DFT results

Q: What does PBEsol give for UIr$_2$Si$_2$ (I4/mmm)?
A: The cell volume V is 159.2 Å³, the number of atoms in the cell is 10 and the volume per atom is 15.92 Å³.

Q: What does HSE06 give for Sc3InO (Pm-3m)?
A: The unit cell volume is 87.25 Å³, the number of atoms in the cell is 5 and the volume per atom is 17.45 Å³.